DFT results

Crystal & Method & Remark & High-frequency (clamped-ion) inverse interface capacitance [m²/F] & Clamped-ion equivalent oxide thickness change ΔEOT [Å] \\
\hline
MgO(100) (Fm-3m) on top of TiC(100) (Fm-3m) & r2SCAN+rVV10 & an idealized interface; this method failed its lab check & 1.4 & 0.5 \\
P63/mmc BN(0001) on Fm-3m TaN(100), which rearranged & r2SCAN+rVV10 & an idealized interface; this method failed its lab check & -5.8 & -2.0 \\